Computed values

monoclinic Ru₂RhPt₆ in C2/m, no. 12 / r2SCAN / cell volume per atom 14.7 Å^3/atom
VIn3O4Cl4 in Fmm2 / r2SCAN+D3(BJ) / highest spin magnetic moment among all atomic sites 1.632 μB
orthorhombic Ba₂InAsSe₅ in Cmc2₁, no. 36 / r2SCAN+rVV10 / abs(C_Q) for As 93.2 MHz / highest ν_NQR(As) 47.1 MHz
tetragonal YTiGe in P4/nmm, no. 129 / MACE-MPA-0 (machine-learned potential) / compression modulus 83 GPa
tetragonal KTlCl₄ in I4₁/a, no. 88 / r2SCAN+rVV10 / splitting of the top two valence bands 0.00 eV
hexagonal La₃RuBi in P6₃/mmc, no. 194, 99Ru Mössbauer spectroscopy / r2SCAN+rVV10 / δ(Ru) relative to metallic Ru 0.28 mm/s / quadrupolar coupling constant at the Ru nucleus -0.93 mm/s / electric field gradient V_zz at Ru -12.0 ×10²¹ V/m² / Ru quadrupolar asymmetry parameter η_Q 0.00
tetragonal CsNa₂SbO₄ in I4̄2m, no. 121 / r2SCAN / average volume of cesium atoms by Bader partitioning 33.3 Å3 / average volume of sodium atoms by Bader partitioning 9.7 Å3 / average volume of antimony atoms by Bader partitioning 13.6 Å3 / average volume of oxygen atoms by Bader partitioning 19.8 Å3
In2SiPo in I-42d, (110) surface / r2SCAN+rVV10 / surface ionisation energy 4.77 eV
La5AsTe5 in C2/m / r2SCAN+rVV10 / DOS(E_F) 0.39 per eV per atom
Zn5Se4S in R3m, S vacancy, in the growth that favours it most / r2SCAN with HSE06 band edges (remark: further charges may be stable) / energy of defect formation with the Fermi level at the gap centre 1.87 eV
monoclinic KReOBr₄ in C2/m, no. 12 / r2SCAN+rVV10 / average volume of potassium atoms by Bader partitioning 19.9 Å3 / average volume of rhenium atoms by Bader partitioning 12.9 Å3 / average volume of oxygen atoms by Bader partitioning 12.8 Å3 / average volume of bromine atoms by Bader partitioning 33.5 Å3
rhombohedral Al₅P₂As₂Sb in R3m, no. 160, under 1.5 GPa / LDA / cell volume per atom 22.2 Å^3/atom
MgZnS2 in Cm / r2SCAN / maximum longitudinal piezoelectric coefficient e_33* 0.40 C m⁻² / largest longitudinal piezoelectric modulus d 5.9 pC/N / highest piezoelectric d constant for shear deformation 9.7 pC/N / magnitude of d_h 0.2 pC/N / largest longitudinal piezoelectric voltage constant 81.1 mV m/N / maximum k_t² 2.0 %
tetragonal SrAg₃Si in P4/nmm, no. 129 / r2SCAN / average volume of strontium atoms by Bader partitioning 19.4 Å3 / average volume of silver atoms by Bader partitioning 22.9 Å3 / average volume of silicon atoms by Bader partitioning 20.5 Å3
BaScGeF in P4/nmm / HSE06 / calculated minimum vertical band gap 1.426 eV
MgZnPtO4 in Imma, holes / r2SCAN + SOC / Seebeck coefficient S at T = 300 K and doping concentration 1e+18 cm⁻³ 581 μV K⁻¹ / Seebeck coefficient S at T = 300 K and doping concentration 1e+19 cm⁻³ 384 μV K⁻¹ / Seebeck coefficient S at T = 300 K and doping concentration 1e+20 cm⁻³ 195 μV K⁻¹ / Seebeck coefficient S at T = 300 K and doping concentration 1e+21 cm⁻³ 61 μV K⁻¹